Simulation summary

When the Lu-Fe-Co compound Lu₂FeCo₂ [Immm, #71] is calculated with DFT (r2SCAN), the cell volume V is 168.5 Å³ and the number of formula units Z is 2.

When tungsten oxide (WO₃) [Im3̄, #204] is calculated with DFT (PBEsol), the cell volume (32 atoms) is 436.9 Å³.